- monoclinic hafnium(IV) oxide, Sc-Zr pair (ScHf–ZrHf): HSE06 (remark: the host may rearrange around Sc_Hf(+1)) binding energy (positive if they attract) (Sc_Hf(+1) + Zr_Hf(0) → Sc_Hf–Zr_Hf(+1)) 0.01 eV
- cubic Sc2O3 (Ia-3), Zr on Sc's site next to a vacancy of Sc: HSE06 (remark: the host may rearrange around Zr_Sc–v_Sc(+1)) binding energy (positive if they attract) (Zr_Sc(+1) + v_Sc(0) → Zr_Sc–v_Sc(+1)) 0.38 eV
- zinc-blende GaAs (F-43m), O on As's site next to Si on Ga's site: HSE06 (remark: O_As–Si_Ga(-2) has rearranged away from the named sites; the host may rearrange around O_As(-1)) binding energy (positive if they attract) (Fermi level at the conduction band's bottom) 1.17 eV
- α-beryllium monoxide, vacancy-vacancy pair (VBe–VBe): HSE06 (remark: v_Be–v_Be(+2) can rearrange into a lower defect; v_Be–v_Be can rearrange into a lower defect) binding energy (positive if they attract) (Fermi level at the valence band's top) -0.27 eV
- 4H-carborundum (P63mc, hexagonal), N-S pair (NC–SC): r2SCAN binding energy (positive if they attract) (N_C(+1) + S_C(+2) → N_C–S_C(+3)) -0.90 eV, binding energy (positive if they attract) (N_C(+1) + S_C(+1) → N_C–S_C(+2)) -0.33 eV, binding energy (positive if they attract) (N_C(+1) + S_C(0) → N_C–S_C(+1)) 0.33 eV
- zinc-blende ZnSe (F-43m), Cl on Se's site next to a vacancy of Zn: r2SCAN binding energy (positive if they attract) (Cl_Se(+1) + v_Zn(-2) → Cl_Se–v_Zn(-1)) 1.27 eV
- aluminium nitride (AlN), Ge-Li pair (GeAl–LiAl): HSE06 binding energy (positive if they attract) (Ge_Al(+1) + Li_Al(0) → Ge_Al–Li_Al(+1)) 0.28 eV, binding energy (positive if they attract) (Ge_Al(+1) + Li_Al(-1) → Ge_Al–Li_Al(0)) 0.73 eV, binding energy (positive if they attract) (Ge_Al(+1) + Li_Al(-2) → Ge_Al–Li_Al(-1)) 1.19 eV
- A-type lanthanum sesquioxide, F-vacancy pair (FO–VLa): HSE06 (remark: the host may rearrange around F_O–v_La(+1); F_O–v_La can rearrange into a lower defect; the host may rearrange around v_La(0)) binding energy (positive if they attract) (F_O(+1) + v_La(0) → F_O–v_La(+1)) 0.30 eV
- monoclinic zirconium(IV) oxide, Sc-vacancy pair (ScZr–VO): HSE06 binding energy (positive if they attract) (Fermi level at mid-gap) 0.78 eV, binding energy (positive if they attract) (Fermi level at the conduction band's bottom) -0.24 eV, binding energy (positive if they attract) (between neutral defects) 3.88 eV
- alpha-quartz SiO2 (P3221), C on Si's site next to F on O's site: PBE0 (remark: the host may rearrange around F_O(0)) binding energy (positive if they attract) (C_Si(0) + F_O(0) → C_Si–F_O(0)) 2.48 eV
- InGaZnO4 (P2/m), Al on Ga's site next to N on O's site, an ordered alloy: r2SCAN (remark: the host may rearrange around N_O(+2)) binding energy (positive if they attract) (Al_Ga(0) + N_O(+2) → Al_Ga–N_O(+2)) 0.34 eV
- tetragonal rutile tin(IV) oxide, Al-Ga pair (AlSn–GaSn): r2SCAN binding energy (positive if they attract) (Al_Sn(0) + Ga_Sn(-1) → Al_Sn–Ga_Sn(-1)) 0.11 eV, binding energy (positive if they attract) (Al_Sn(-1) + Ga_Sn(-1) → Al_Sn–Ga_Sn(-2)) -0.41 eV
- zircon-type hafnium(IV) silicate, Si-H pair (Si_Hf–H_i): HSE06 (remark: some electrons of Si_Hf–H_i(-3) may be the host's own) binding energy (positive if they attract) (Fermi level at the conduction band's bottom) -0.16 eV
- β-gallium sesquioxide (C2/m, monoclinic), Al-vacancy pair (AlGa–VGa): HSE06 (remark: Al_Ga–v_Ga can rearrange into a lower defect; v_Ga can rearrange into a lower defect) binding energy (positive if they attract) (Fermi level at the conduction band's bottom) 0.07 eV, binding energy (positive if they attract) (between neutral defects) -0.09 eV
- zincblende zinc monosulfide, Na-vacancy pair (NaZn–VZn): r2SCAN (remark: Na_Zn–v_Zn can rearrange into a lower defect) binding energy (positive if they attract) (Na_Zn(-1) + v_Zn(0) → Na_Zn–v_Zn(-1)) 0.80 eV, binding energy (positive if they attract) (Na_Zn(-1) + v_Zn(-2) → Na_Zn–v_Zn(-3)) -0.91 eV
- disilicon dinitride oxide (Si2N2O) (Cmc21, orthorhombic), C-vacancy pair (CN–VN): HSE06 (remark: C_N–v_N can rearrange into a lower defect; v_N(+3) can rearrange into a lower defect; v_N can rearrange into a lower defect) binding energy (positive if they attract) (Fermi level at the valence band's top) 0.11 eV
- 2H-tungsten(IV) sulfide, Cl-H pair (Cl_S–H_i): HSE06 binding energy (positive if they attract) (Fermi level at the valence band's top) -0.28 eV, binding energy (positive if they attract) (Fermi level at the conduction band's bottom) 0.95 eV, binding energy (positive if they attract) (between neutral defects) 1.08 eV
- cubic yttrium sesquioxide, Al-H pair (Al_Y–H_i): HSE06 binding energy (positive if they attract) (Fermi level at mid-gap) 0.60 eV
- hafnium zirconate (HfZrO4) (Pc, monoclinic), Ga-Sc pair (GaHf–ScHf), ordered mixed crystal: r2SCAN (remark: Ga_Hf–Sc_Hf(-4) can rearrange into a lower defect; some electrons of Ga_Hf–Sc_Hf(-4) may be the host's own; the host may rearrange around Ga_Hf–Sc_Hf(-4); some electrons of Ga_Hf(-3) may be the host's own; the host may rearrange around Ga_Hf(-3)) binding energy (positive if they attract) (Ga_Hf(-3) + Sc_Hf(-1) → Ga_Hf–Sc_Hf(-4)) -0.29 eV
- zinc telluride (ZnTe), Al-H pair (Al_Zn–H_i): HSE06 binding energy (positive if they attract) (Fermi level at the valence band's top) -0.42 eV, binding energy (positive if they attract) (Fermi level at mid-gap) 0.94 eV, binding energy (positive if they attract) (Fermi level at the conduction band's bottom) 0.99 eV, binding energy (positive if they attract) (between neutral defects) 2.54 eV
- wurtzite GaN (P63mc), C on Ga's site next to Sn on Ga's site: HSE06 binding energy (positive if they attract) (Fermi level at the valence band's top) -0.50 eV, binding energy (positive if they attract) (Fermi level at mid-gap) -0.34 eV, binding energy (positive if they attract) (Fermi level at the conduction band's bottom) 1.71 eV, binding energy (positive if they attract) (between neutral defects) 1.71 eV